DFT results

Crystal & Space group & Method & Result \\
\hline
BaB₁₂H₁₂ & P31c & r²SCAN & average vibrational frequency of the barium atoms 83 1/cm; average vibrational frequency of the boron atoms 724 1/cm; average vibrational frequency of the hydrogen atoms 1381 1/cm \\
AgIrCl₂F₄ & C2/m & r²SCAN & mean phonon frequency 236 1/cm; Debye temp. (from avg. phonon frequency) 453 K; largest phonon DOS gap 150 1/cm; zero-point energy correction 43.9 meV atom⁻¹; heat capacity per unit mass at constant volume and 298 K 0.388 J g⁻¹ K⁻¹ \\